Computed values

* KSnTe<sub>2</sub> (No. 140): GGA-PBEsol unit cell volume 528.6 Å³, number of formula units Z 4, volume per atom 33.04 Å³
* CeLaSn<sub>6</sub> (No. 225): r²SCAN unit cell volume (Z = 4) 864.3 Å³
* Li<sub>7</sub>SnTl (No. 74): r²SCAN unit cell volume 663.1 Å³, number of formula units Z 4
* Cu3Au-type Pt<sub>3</sub>Sn: optB88-vdW unit cell volume 67.40 Å³, number of atoms in the cell 4
* Pt<sub>5</sub>Ru (No. 12): r²SCAN unit cell volume 180.6 Å³, number of atoms in the cell 12
* O<sub>3</sub>W (No. 167): MACE-MPA-0 (machine-learned potential) unit cell volume (hexagonal axes) 341.4 Å³, number of atoms in the cell 24
* AuCl<sub>3</sub>K<sub>4</sub> (No. 221): BEEF-vdW unit cell volume (Z = 1) 284.6 Å³, volume per atom 35.57 Å³
* CuAu-ordered Ga<sub>0.5</sub>Al<sub>0.5</sub>As (No. 115): PET-OMat-S (machine-learned potential) unit cell volume 94.71 Å³, number of atoms in the cell 4, volume per atom 23.68 Å³
* V6O11F (Amm2): r²SCAN unit cell volume (36 atoms) 357.5 Å³
* K2GeBr4 (C2/m): rev-vdW-DF2 unit cell volume (Z = 2) 447.6 Å³
* GeSeTi<sub>2</sub> (No. 51): r²SCAN+rVV10 unit cell volume 141.7 Å³, number of atoms in the cell 8, volume per atom 17.71 Å³
* CoNi<sub>2</sub>Ru (No. 216): SevenNet-l3i5 (machine-learned potential) unit cell volume (Z = 4) 184.8 Å³, volume per atom 11.55 Å³